Simulation summary

[HSE06+SOC] monoclinic Zr2TiPd4As4 (Pm, #6), p-type conduction: highest power factor over relaxation time (300 K) = 1.2 ×10¹⁰ W/(m K² s), highest power factor over relaxation time (600 K) = 2.4 ×10¹⁰ W/(m K² s), highest power factor over relaxation time (900 K) = 3.0 ×10¹⁰ W/(m K² s)